{"formula": "K4NpO12Pa3", "sg": "Im-3m", "xc": "DFT-r2SCAN", "formation energy relative to the convex hull [meV per atom]": 11, "atomisation energy per atom [eV/atom]": 6.32, "density [g/cm3]": 6.51, "spin-orbit-corrected formation energy per atom [eV/atom]": -3.291}
{"formula": "CeP2Sr", "sg": "R-3m", "xc": "r2SCAN+rVV10", "formation energy relative to the convex hull [meV per atom]": 0.0, "atomisation energy per atom [eV/atom]": 4.85, "density [g/cm3]": 4.54}
{"formula": "Ba2La2NiO12Te2", "sg": "R-3", "xc": "r2SCAN+U", "formation energy relative to the convex hull [meV per atom]": 0.0, "density [g/cm3]": 6.76, "spin-orbit-corrected formation energy per atom [eV/atom]": -2.504}
{"formula": "CrH2C4PO4", "sg": "Cmce", "xc": "r2SCAN+rVV10", "formation energy relative to the convex hull [meV per atom]": 687, "atomisation energy per atom [eV/atom]": 5.12, "density [g/cm3]": 2.01}
{"formula": "Ag2Br6RbV", "sg": "P1", "xc": "r2SCAN+U+rVV10", "formation energy relative to the convex hull [meV per atom]": 70, "density [g/cm3]": 4.79}
{"formula": "Dy6IrO12", "sg": "R-3", "xc": "DFT-r2SCAN", "remark": "4f levels left out", "formation energy relative to the convex hull [meV per atom]": 0.0, "density [g/cm3]": 8.85, "net magnetic moment excluding 4f moments [μB per formula unit]": 0.00, "spin-orbit-corrected formation energy per atom [eV/atom]": -3.283}
{"formula": "Ge2S2Te", "sg": "Cc", "xc": "r2SCAN+rVV10", "formation energy relative to the convex hull [meV per atom]": 159, "atomisation energy per atom [eV/atom]": 3.46, "density [g/cm3]": 3.44, "spin-orbit-corrected formation energy per atom [eV/atom]": -0.107}
{"formula": "GaO5V2", "sg": "C2/c", "xc": "r2SCAN+U", "formation energy relative to the convex hull [meV per atom]": 112, "density [g/cm3]": 4.40}